Computed values

Crystal	Space group	Functional	Result
MgBe<sub>5</sub>N<sub>4</sub>	P6<sub>3</sub>mc	DFT-PBE	unit cell volume 147.2 Å³; number of formula units Z 2
CdI2-type SiS<sub>2</sub>	-	PET-OMat-S+D3(BJ) (machine-learned potential)	unit cell volume (3 atoms) 53.86 Å³